{"formula": "trigonal As₄SiTe₇", "sg": "#164", "xc": "r2SCAN+D4", "remark": "with spin-orbit coupling", "ΔE vs. competing phases [meV atom⁻¹]": 83}
{"formula": "monoclinic BaGa₂La₂O₈Pb", "sg": "#4", "xc": "r2SCAN meta-GGA", "ΔE vs. competing phases [meV atom⁻¹]": 22, "cohesive energy (E_coh) [eV atom⁻¹]": 5.65}
{"formula": "orthorhombic KLiO₂", "sg": "#67", "xc": "r2SCAN meta-GGA", "ΔE vs. competing phases [meV atom⁻¹]": 50}
{"formula": "tetragonal Au₂CuTi₂", "sg": "#139", "xc": "r2SCAN meta-GGA", "remark": "with spin-orbit coupling", "ΔE vs. competing phases [meV atom⁻¹]": 54}